cubic ScHfNi4 (F-43m) by r²SCAN -> unscreened intraband plasma energy 3.57 eV, lowest plasmon frequency 14.97 eV, localized surface plasmon resonance quality factor −ε1/ε2 at 633 nm 0.80, opaque-surface solar absorptance α_sol 34 %, visible transmittance T_vis at a film thickness of 10 nm 21 %, mean imaginary part of the interband dielectric function from 800 to 2500 nm 54
hexagonal SrPdGa (P-6m2) by r²SCAN -> unscreened intraband plasma energy 5.64 eV, lowest unscreened intraband plasma energy over electric-field directions 4.31 eV, lowest plasmon frequency 10.88 eV, localized surface plasmon resonance quality factor −ε1/ε2 at 633 nm 1.5, opaque-surface solar absorptance α_sol 33 %
CaMn2Ga9 (P6/mmm) by r²SCAN -> unscreened intraband plasma energy 2.90 eV, lowest unscreened intraband plasma energy over electric-field directions 2.34 eV, lowest plasmon frequency 14.31 eV, opaque-surface solar absorptance α_sol 40 %, visible transmittance T_vis at a film thickness of 10 nm 15 %, spectral width of the hyperbolic regime 0.00 eV
tetragonal Ag4Au5Zn (P4/mmm) by r²SCAN -> unscreened intraband plasma energy 8.18 eV, lowest unscreened intraband plasma energy over electric-field directions 7.59 eV, localized surface plasmon resonance quality factor −ε1/ε2 at 633 nm 5.3, opaque-surface solar absorptance α_sol 16 %, visible transmittance T_vis at a film thickness of 10 nm 52 %, spectral width of the hyperbolic regime 0.00 eV
tetragonal ScPd4Ag3 (I4/mmm) by r²SCAN -> unscreened intraband plasma energy 3.94 eV, lowest unscreened intraband plasma energy over electric-field directions 3.83 eV, localized surface plasmon resonance quality factor −ε1/ε2 at 633 nm 0.17, opaque-surface solar absorptance α_sol 39 %, visible transmittance T_vis at a film thickness of 10 nm 20 %, spectral width of the hyperbolic regime 0.00 eV
monoclinic RhBi2 by r²SCAN -> unscreened intraband plasma energy 2.14 eV, lowest unscreened intraband plasma energy over electric-field directions 1.40 eV, lowest plasmon frequency 15.10 eV, opaque-surface solar absorptance α_sol 43 %, visible transmittance T_vis at a film thickness of 10 nm 14 %, spectral width of the hyperbolic regime 0.00 eV
monoclinic Sr3Pt2Ge4 (C2/m) by r²SCAN -> unscreened intraband plasma energy 3.20 eV, lowest unscreened intraband plasma energy over electric-field directions 2.07 eV, lowest plasmon frequency 12.63 eV, localized surface plasmon resonance quality factor −ε1/ε2 at 633 nm 0.06, opaque-surface solar absorptance α_sol 50 %, visible transmittance T_vis at a film thickness of 10 nm 35 %
monoclinic CaRhGe (P21/c) by r²SCAN -> unscreened intraband plasma energy 2.49 eV, lowest unscreened intraband plasma energy over electric-field directions 1.82 eV, lowest plasmon frequency 13.80 eV, localized surface plasmon resonance quality factor −ε1/ε2 at 633 nm 0.02, opaque-surface solar absorptance α_sol 47 %, visible transmittance T_vis at a film thickness of 10 nm 32 %
orthorhombic Hf2Au8Al (Immm) by r²SCAN -> unscreened intraband plasma energy 4.46 eV, lowest unscreened intraband plasma energy over electric-field directions 2.71 eV, lowest plasmon frequency 12.23 eV, localized surface plasmon resonance quality factor −ε1/ε2 at 633 nm 0.16, opaque-surface solar absorptance α_sol 40 %, visible transmittance T_vis at a film thickness of 10 nm 22 %
hexagonal Zr3IrPdAuZn3 (P-6) by r²SCAN -> unscreened intraband plasma energy 3.21 eV, lowest unscreened intraband plasma energy over electric-field directions 2.39 eV, lowest plasmon frequency 13.55 eV, opaque-surface solar absorptance α_sol 42 %, visible transmittance T_vis at a film thickness of 10 nm 18 %, spectral width of the hyperbolic regime 0.00 eV
orthorhombic ScHf2Ni4Si4 (Immm) by r²SCAN -> unscreened intraband plasma energy 2.45 eV, lowest unscreened intraband plasma energy over electric-field directions 1.81 eV, lowest plasmon frequency 18.70 eV, opaque-surface solar absorptance α_sol 49 %, visible transmittance T_vis at a film thickness of 10 nm 24 %, spectral width of the hyperbolic regime 0.00 eV
orthorhombic NiIrSn2 (Pmma) by r²SCAN -> unscreened intraband plasma energy 5.59 eV, lowest unscreened intraband plasma energy over electric-field directions 4.85 eV, lowest plasmon frequency 15.76 eV, localized surface plasmon resonance quality factor −ε1/ε2 at 633 nm 0.43, opaque-surface solar absorptance α_sol 38 %, visible transmittance T_vis at a film thickness of 10 nm 32 %
orthorhombic Mg2Pd2Au (Cmc21) by r²SCAN -> unscreened intraband plasma energy 5.04 eV, lowest unscreened intraband plasma energy over electric-field directions 4.23 eV, localized surface plasmon resonance quality factor −ε1/ε2 at 633 nm 0.90, opaque-surface solar absorptance α_sol 30 %, visible transmittance T_vis at a film thickness of 10 nm 36 %, spectral width of the hyperbolic regime 0.00 eV
tetragonal MgCuAu6 (P4/mmm) by r²SCAN -> unscreened intraband plasma energy 7.51 eV, localized surface plasmon resonance quality factor −ε1/ε2 at 633 nm 3.1, opaque-surface solar absorptance α_sol 22 %, visible transmittance T_vis at a film thickness of 10 nm 54 %, spectral width of the hyperbolic regime 0.00 eV, mean imaginary part of the interband dielectric function from 800 to 2500 nm 22
AgAu2Sn2 (Immm) by r²SCAN -> unscreened intraband plasma energy 7.65 eV, lowest unscreened intraband plasma energy over electric-field directions 6.09 eV, lowest plasmon frequency 9.93 eV, localized surface plasmon resonance quality factor −ε1/ε2 at 633 nm 1.5, opaque-surface solar absorptance α_sol 19 %, visible transmittance T_vis at a film thickness of 10 nm 23 %
tetragonal SrRhIrSi2 (I-4m2) by r²SCAN -> unscreened intraband plasma energy 4.19 eV, lowest unscreened intraband plasma energy over electric-field directions 3.68 eV, lowest plasmon frequency 15.13 eV, opaque-surface solar absorptance α_sol 49 %, visible transmittance T_vis at a film thickness of 10 nm 35 %, spectral width of the hyperbolic regime 0.00 eV
hexagonal Zr2CrB6 (P6/mmm) by r²SCAN -> unscreened intraband plasma energy 3.30 eV, lowest plasmon frequency 21.26 eV, opaque-surface solar absorptance α_sol 47 %, visible transmittance T_vis at a film thickness of 10 nm 26 %, spectral width of the hyperbolic regime 0.00 eV, mean imaginary part of the interband dielectric function from 800 to 2500 nm 35
tetragonal Sr2Au5Al (I4mm) by r²SCAN -> unscreened intraband plasma energy 4.80 eV, lowest unscreened intraband plasma energy over electric-field directions 3.31 eV, localized surface plasmon resonance quality factor −ε1/ε2 at 633 nm 0.22, opaque-surface solar absorptance α_sol 35 %, visible transmittance T_vis at a film thickness of 10 nm 25 %, spectral width of the hyperbolic regime 0.00 eV
Ba3Sn2N2 (P21/m) by r2SCAN+rVV10 -> unscreened intraband plasma energy 2.04 eV, lowest unscreened intraband plasma energy over electric-field directions 0.52 eV, lowest plasmon frequency 10.48 eV, opaque-surface solar absorptance α_sol 68 %, visible transmittance T_vis at a film thickness of 10 nm 48 %, spectral width of the hyperbolic regime 0.61 eV
trigonal CaMgCu2Ga2 (P-3m1) by r²SCAN -> unscreened intraband plasma energy 5.85 eV, lowest unscreened intraband plasma energy over electric-field directions 2.94 eV, lowest plasmon frequency 12.99 eV, localized surface plasmon resonance quality factor −ε1/ε2 at 633 nm 0.52, opaque-surface solar absorptance α_sol 34 %, visible transmittance T_vis at a film thickness of 10 nm 31 %
rhombohedral InTiS2 (R-3m) by r²SCAN -> unscreened intraband plasma energy 4.49 eV, lowest unscreened intraband plasma energy over electric-field directions 2.24 eV, lowest plasmon frequency 7.78 eV, localized surface plasmon resonance quality factor −ε1/ε2 at 633 nm 0.34, opaque-surface solar absorptance α_sol 44 %
tetragonal La2Pd2Te (P4/mbm) by r2SCAN+rVV10 -> unscreened intraband plasma energy 3.00 eV, lowest unscreened intraband plasma energy over electric-field directions 2.72 eV, lowest plasmon frequency 11.76 eV, opaque-surface solar absorptance α_sol 49 %, visible transmittance T_vis at a film thickness of 10 nm 34 %, spectral width of the hyperbolic regime 0.00 eV
tetragonal TiPd12Bi3 (P4/mmm) by r²SCAN -> unscreened intraband plasma energy 3.16 eV, lowest unscreened intraband plasma energy over electric-field directions 2.57 eV, localized surface plasmon resonance quality factor −ε1/ε2 at 633 nm 0.01, opaque-surface solar absorptance α_sol 38 %, visible transmittance T_vis at a film thickness of 10 nm 14 %, spectral width of the hyperbolic regime 0.00 eV
monoclinic NbW4Mo (C2/m) by r²SCAN -> unscreened intraband plasma energy 6.96 eV, lowest unscreened intraband plasma energy over electric-field directions 6.70 eV, lowest plasmon frequency 15.29 eV, localized surface plasmon resonance quality factor −ε1/ε2 at 633 nm 0.03, opaque-surface solar absorptance α_sol 36 %, visible transmittance T_vis at a film thickness of 10 nm 18 %